Computed values

Cs2HgS8Sb4 (space group P-1) | r²SCAN+rVV10 | electrons per atom (filled shells, Cs 5p): 6.0 | band centre from the valence band top (filled shells, Cs 5p): -7.66 eV | electrons per atom (filled shells, Hg 5d): 9.9 | band centre from the valence band top (filled shells, Hg 5d): -6.18 eV | electrons per atom (filled shells, Sb 5s): 1.8 | band centre from the valence band top (filled shells, Sb 5s): -8.25 eV